Computed values

Ar<sub>i</sub><sup>×</sup> in Ca<sub>5</sub>P<sub>3</sub>H (space group P6<sub>3</sub>/mcm, no. 193) (simulation box of 36 atoms) was studied in DFT-HSE06, where its calculated maximum gap around the Fermi energy equals 1.530 eV and its calculated HOMO-LUMO gap equals 1.530 eV.
Within TASK, Li2Ta2Se3S (space group P3m1) is found to have a calculated maximum gap around the Fermi energy of 1.069 eV and a calculated HOMO-LUMO gap of 1.069 eV.